DFT results

Calculations on CrNbO4 (space group C2/m) with r2SCAN+SOC yield an orbital moments (spins along b, Cr) of -0.029 μB. Calculations on chromatite (CaCrO4) (absolute temperature 600 K) with DFT-r2SCAN yield a lattice thermal conductivity of 2.6 W/(m K), an isotopically pure lattice thermal conductivity of 2.6 W/(m K), a lattice thermal conductivity in 100 nm grains of 2.3 W/(m K), a lattice thermal diffusivity of 0.94 mm²/s, an isochoric heat capacity of 2.73 MJ/(m³ K) and a heat capacity weighted anharmonic linewidth percent of frequency of 7.2. Calculations on Mg3Zn3Se5Te (space group P3m1) with PET-OMat-S (machine-learned potential) (remark: without LO-TO splitting) yield a top optical phonon of 311 cm⁻¹. Calculations on Sc3AsS2Se4 (space group Cm) (+2.25% uniaxial strain along [010], other dimensions held) with MACE-MPA-0+D3(BJ) (machine-learned potential) (remark: without LO-TO splitting) yield a top optical phonon of 297 cm⁻¹. Calculations on TlAgReCl6 (space group P-31c) with r2SCAN+rVV10 yield an electron mass (in the ab plane) of 3.7 m_e and an electron mass (along c) of 9.3 m_e. With r2SCAN+rVV10, we obtain for inverse perovskite Sr3PbO a bulk over shear modulus of 1.20, a longitudinal sound speed of 4.16 km/s, a transverse sound speed of 2.61 km/s, a mean sound speed of 2.88 km/s, a Debye temperature of 285 K and a minimum lattice thermal conductivity of 0.58 W/(m K). With DFT-r2SCAN, we obtain for Cr2FeAl (space group Pmmm) (biaxial ε∥ = +1.2%, (001) plane) a net moment of 0.37 μB per atom. With r2SCAN+rVV10, we obtain for orthorhombic BaTiO3(100) on tetragonal HfO2(001) a work of separation of 1.56 J/m², a shortest distance across of 1.92 Å and an interface dipole of -0.71 eV. With DFT-r2SCAN, we obtain for Lu6In3PN2 (space group C2/m) a lowest optical phonon at the zone centre (negative if imaginary) of 59.38 cm⁻¹. Calculations on KAc(SO4)2 (space group P-1) with DFT-r2SCAN yield a nearest neighbours (S–O) of 1.47 Å, a nearest neighbours (Ac–O) of 2.57 Å and a nearest neighbours (K–O) of 2.74 Å. With DFT-PBEsol, we obtain for Cu2Si (space group Cmcm) a resistivity at 300 K of 10.4 μΩ cm. With DFT-r2SCAN, we obtain for La7Ru2Sn2 (space group Imm2) an electrons per atom (filled shells, Sn 5s) of 1.3, a band centre from the Fermi level (filled shells, Sn 5s) of -7.06 eV, an electrons per atom (filled shells, Sn 5p) of 2.9 and a band centre from the Fermi level (filled shells, Sn 5p) of -1.69 eV. Calculations on CdZnTe2 (space group P3m1) with DFT-HSE06 yield a calculated smallest direct gap of 1.663 eV. With DFT-r2SCAN, we obtain for the (100) surface of Mn6GeSi (space group P4/mmm) a surface energy of 1.88 J/m². Calculations on the (101) surface of BaPr2MnS5 (space group I4/mcm) (ending in S over BaMn, from the bulk band edges) with DFT-r2SCAN (remark: 4f levels left out) yield a surface ionization energy of 4.44 eV. Calculations on Pu(PO4)F (space group Pnma) with DFT-r2SCAN yield an electron density of states mass of 6.3 m_e, an effective density of conduction states at 300 K of 4e+20 per cm³, a distance to the next conduction band of its spin of 0.00 eV, a distance to the conduction bottom of the other spin of 1.03 eV, a hole mass of 2.7 m_e and a hole density of states mass of 3.4 m_e. Calculations on AgErS2 (space group R-3m) (on the lattice of KErS2) with DFT-HSE06 (remark: doubtful) yield a calculated band gap of 2.33 eV. With DFT-r2SCAN, we obtain for Eu2RhAl4Ge2 (space group I4/mmm) a resistivity times mean free path along worst axis of 175 ×10⁻¹⁶ Ω m². With r2SCAN with HSE06 band edges, we obtain for N(O) in Sr2ZrO4 (space group Pbam) (4g site at (0.21, 0.05, 0)) (remark: further charges may be stable) an emission width at 300 K (electron capture at charge 0) of 0.70 eV. With HSE06+SOC, we obtain for holes in CdSbP (space group C2) a highest power factor over relaxation time (300 K) of 15 ×10¹⁰ W/(m K² s), a highest power factor over relaxation time (600 K) of 38 ×10¹⁰ W/(m K² s) and a highest power factor over relaxation time (900 K) of 62 ×10¹⁰ W/(m K² s). Calculations on holes in Zn4P6N12Se (space group I-43m) with r2SCAN+SOC yield a Seebeck coefficient at 600 K (doping 1e+18 per cm³) of 826 μV/K, a Seebeck coefficient at 600 K (doping 1e+19 per cm³) of 628 μV/K, a Seebeck coefficient at 600 K (doping 1e+20 per cm³) of 430 μV/K and a Seebeck coefficient at 600 K (doping 1e+21 per cm³) of 233 μV/K. With DFT-r2SCAN, we obtain for CaLa6Mg5 (space group Cmmm) a shear modulus of 18.1 GPa, a Young's modulus of 45.6 GPa, a Poisson ratio of 0.26, a density of 4.21 g/cm³, a hydrostatic bulk modulus of 31.6 GPa and a universal anisotropy index of 3.5. Calculations on CsCdMnCl5 (space group C2/c) with DFT-HSE06 yield a calculated band gap of 4.45 eV. Calculations on MnAlSn (space group Pnma) (+1.6% biaxial strain in the (001) plane, other dimensions held) with DFT-r2SCAN yield a lowest optical phonon at the zone centre (negative if imaginary) of 93.48 cm⁻¹. Calculations on Ba2Ag2ZnO2Se2 (space group I4/mmm) with DFT-r2SCAN yield a calculated band gap of 0.87 eV. With DFT-r2SCAN, we obtain for ZrTi2Ni (space group Cmcm) a bulk modulus of 126 GPa. Calculations on ZrTiO4 (space group I41md) with DFT-r2SCAN yield an elastic constant (C11) of 430 GPa, an elastic constant (C12) of 36.1 GPa, an elastic constant (C13) of 154 GPa, an elastic constant (C33) of 494 GPa, an elastic constant (C44) of 105 GPa and an elastic constant (C66) of 35.9 GPa. Calculations on ReI3 (space group P21/m) with r2SCAN+rVV10 yield a mean electron mass of 8.00 electron masses. With DFT-r2SCAN, we obtain for Sr3Ni3Si7 (space group Amm2) an elastic constant (C44) of 75.8 GPa, an elastic constant (C55) of 66.0 GPa and an elastic constant (C66) of 53.9 GPa. With r2SCAN+rVV10 with HSE06 band edges, we obtain for tetragonal Ni3P(110) on top of cubic SiGe(110) (remark: this method failed a lab check: a barrier's change between two metals on one substrate) an electron barrier of 0.75 eV and a hole barrier of 0.26 eV. With HSE06+SOC, we obtain for InAlAs (6.25% In)/AlAsP (81.25% P), pseudomorphic on GaAs(001) an electron barrier from the first layer into the second of -0.409 eV, a hole barrier from the first layer into the second of 0.340 eV, a calculated first layer's gap of 1.923 eV and a calculated second layer's gap of 1.854 eV. Calculations on La2Mg12In7 (space group P-3) with DFT-r2SCAN yield a bulk modulus of 45 GPa.